According to DFT (r2SCAN), Ce3Ni2B2N3 (I4/mmm) has a plasma energy of 2.99 eV, a root-mean-square Fermi velocity of 2.86 ×10⁵ m/s, an interconnect figure of merit ρλ of 17.5 ×10⁻¹⁶ Ω m², a minimum unscreened plasma frequency of 2.11 eV, a largest principal value of ω$_p$ of 3.34 eV and a product of bulk resistivity and mean free path (ρ$_{0λ}$) along the optimal axis of 14.4 ×10⁻¹⁶ Ω m².
At the DFT (r2SCAN) level, Ti4InC2Te (P-6m2) shows a G of 99.5 GPa, an E-modulus of 241 GPa, a negative ratio of transverse to axial strain of 0.21, a mass density of 6.29 g/cm3, a bulk modulus −V(∂P/∂V) of 139 GPa and a universal anisotropy index A^U of 0.01.
At the r2SCAN+rVV10 level, Al1 Na1 P2 Rb2 (Ibam) shows an average Bader volume per Rb atom of 29.5 Å3, an average Bader volume per Na atom of 9.5 Å3, an average Bader volume per Al atom of 6.8 Å3 and an average Bader volume per P atom of 41.6 Å3.
At the DFT (r2SCAN) level, Ca1 Mg6 Y3 (P2$_1$/m) shows a G of 22.9 GPa, an E-modulus of 57.4 GPa, a negative ratio of transverse to axial strain of 0.25, a mass density of 2.76 g/cm3, a bulk modulus −V(∂P/∂V) of 38.5 GPa and a universal anisotropy index A^U of 2.3.
At the hybrid DFT (HSE06) level, Sn2 Zr1 (Cmcm) shows a Debye temperature from elastic wave velocities of 310.1 K.
According to r2SCAN with HSE06's shift, melt-quenched amorphous Ge-Se-As (37 at.% Se and 24 at.% As, balance Ge) (remark: a learned potential made the glass; this method failed a lab check: Tauc gap, between like materials) has a calculated Tauc gap of 0.661 eV.
At the DFT (r2SCAN) level, Er1 Pt2 Si2 (P4/nmm) shows a one-dimensional rms displacement of Er atoms at 0 K of 0.034 Å, a one-dimensional rms displacement of Pt atoms at 0 K of 0.032 Å and a one-dimensional rms displacement of Si atoms at 0 K of 0.047 Å.
According to DD-RSH-CAM, hydrogen in an interstitial position in Ba1 O9 Ti4 (Pmmn) has a ZPL (h⁺ capture at q = 0) of 4.08 eV, a reorganization energy for hole capture by the q = 0 defect of 1.19 eV, an average vibrational quantum for hole capture by a center of charge 0 of 88 meV, a lower limit on the Huang–Rhys factor for hole capture by a center of charge 0 of 13.6, a classical barrier ΔE$_b$ for non-radiative hole capture in the 0 charge state of 1.75 eV and an emission peak energy for radiative hole capture in charge state 0 of 2.89 eV.
At the DFT (r2SCAN) level, Ba1 Mg1 O8 Si2 Sr2 (P-3m1) shows an energy above hull (E$_{hull}$) of 0.0 meV atom⁻¹, an atomization energy per atom of 6.08 eV/atom and a mass density of 4.71 g/cm3.
At the r2SCAN+U level, Ac2 Fe1 O6 Zn1 (C2/m) shows a DOS at the Fermi level (SOC included) of 0.12 per eV per atom.
According to hybrid DFT (HSE06), CsBe4As3 (P4/mmm) (+1.5% uniaxial strain along [001]) has a length of lattice vector a of 3.786 Å, a length of lattice vector c of 10.56 Å, a mass density of 4.320 g/cm3, a mean NN distance of 2.455 Å, a shortest Be–neighbor distance in the first coordination shell of 2.253 Å and a longest Be–X distance (X = first-shell neighbor) of 2.940 Å.
At the r2SCAN+rVV10 level, As1 In1 Sn2 (R3m) shows a G of 26 GPa and an E-modulus of 65 GPa.